Computed values

r2SCAN meta-GGA gives CaSnC$_{2}$O$_{6}$ (Pc, monoclinic) a total spin moment of 0.00 μB/formula unit.